HSE06 gives V$_7$O$_{15}$ (vanadium oxide) in P1 a conventional cell volume (22 atoms) of 317.0 Å³.

LDA predicts that HfGeO$_4$ in I$\bar{4}$m2 has a conventional cell volume of 143.7 Å³ and a number of formula units Z of 2.

r2SCAN gives In$_3$O$_4$ (indium oxide) in Immm a conventional cell volume (Z = 4) of 415.2 Å³ and a volume per atom of 14.83 Å³.

HSE06 predicts that NaLiAgSb in F-43m has a conventional cell volume (Z = 4) of 322.7 Å³.